Calculated properties

Sn2GeSi (010) [Pm] (H-capped slab of thickness 6.4 Å) was studied in PBEsol, where its E_surf with the bulk solid and H2 molecules as reference states equals 0.307 J m-2.